* 4H-zinc sulphide (No. 186): r2SCAN constant-volume specific heat capacity at 298 K 0.461 J g⁻¹ K⁻¹
* monoclinic CsCrP2S7 (No. 5): r2SCAN constant-volume specific heat capacity at 298 K 0.497 J g⁻¹ K⁻¹